Calculated properties

Sc11Nb3O24 (scandium niobium oxide) (space group P1, #1)
functional: r2SCAN
volume of the conventional unit cell (Z = 2): 860.3 Å³

PtSi2 (platinum silicide) (space group Fm-3m, #225)
functional: LDA
volume of the conventional unit cell: 187.8 Å³
number of atoms in the cell: 12

RhIn2 (space group I4/mcm)
functional: BLYP
volume of the conventional unit cell (12 atoms): 269.3 Å³
volume per atom: 22.44 Å³

GaB4As4Sb (space group I-4, #82)
functional: MS-B86bl
volume of the conventional unit cell: 326.2 Å³
number of formula units Z: 2

AlGa2In4AsSb6 (space group Cm, #8)
functional: HISS
volume of the conventional unit cell: 861.0 Å³
number of formula units Z: 2

MnCu2SiSSe3 (space group Cm, #8)
functional: PET-OMat-S (machine-learned potential)
volume of the conventional unit cell (Z = 2): 337.6 Å³

V5Al2C3 (space group R-3m)
functional: r2SCAN
volume of the conventional unit cell (hexagonal axes): 337.5 Å³
number of atoms in the cell: 30

Ta-Ir compound TaIr8 (space group I4/mmm, #139)
functional: r2SCAN
volume of the conventional unit cell (18 atoms): 262.9 Å³
volume per atom: 14.61 Å³

HgGaF5 (space group Immm)
functional: MACE-MPA-0 (machine-learned potential)
volume of the conventional unit cell: 215.5 Å³
number of formula units Z: 2

trigonal Mg3As2
functional: PBE
volume of the conventional unit cell: 108.0 Å³
number of formula units Z: 1

H4SnN2F2 (space group C2/m)
functional: MACE-MPA-0+D3(BJ) (machine-learned potential)
volume of the conventional unit cell (Z = 2): 173.5 Å³

Sr-Ag-Mg compound Sr2AgMg (space group P4/mmm, #123)
functional: MACE-MPA-0 (machine-learned potential)
volume of the conventional unit cell (4 atoms): 135.3 Å³

Bi2Cu2O2SSe (space group P4mm, #99)
functional: r2SCAN+D3(BJ)
volume of the conventional unit cell (8 atoms): 131.0 Å³

Ag-Au-Sn compound AgAu2Sn (space group F-43m, #216)
functional: PBE
volume of the conventional unit cell (16 atoms): 317.1 Å³

RuB2P6 (space group P1, #1)
functional: r2SCAN
volume of the conventional unit cell (Z = 1): 124.6 Å³

KRhSe2 (potassium rhodium selenide) (space group R-3m, #166)
functional: WC
volume of the conventional unit cell (hexagonal axes, Z = 3): 268.6 Å³

Rh2Sb (space group Pnma)
functional: PBEsol
volume of the conventional unit cell (Z = 4): 188.9 Å³

Zr3HfSi2Ge2 (space group Pm, #6)
functional: optB86b-vdW
volume of the conventional unit cell: 144.6 Å³
number of formula units Z: 1

LuBa2O3F (space group P4/nmm, #129)
functional: SevenNet-l3i5 (machine-learned potential)
volume of the conventional unit cell (14 atoms): 259.2 Å³

Ca6InGaO2 (space group Fm-3m)
functional: HSE12s
volume of the conventional unit cell: 903.6 Å³
number of formula units Z: 4

C15 Pt2Pr
functional: r2SCAN+rVV10
volume of the conventional unit cell (Z = 8): 466.6 Å³

ScPd6In2 (space group P-62m)
functional: r2SCAN+rVV10
volume of the conventional unit cell (9 atoms): 147.5 Å³
volume per atom: 16.39 Å³

Pb5Mg2S4Se3 (space group R3m, #160)
functional: HSE06
volume of the conventional unit cell (hexagonal axes, Z = 3): 1057 Å³
volume per atom: 25.16 Å³

Pd2Hg2PbTe (palladium mercury lead telluride) (space group Cmcm, #63)
functional: r2SCAN
volume of the conventional unit cell: 561.1 Å³
number of formula units Z: 4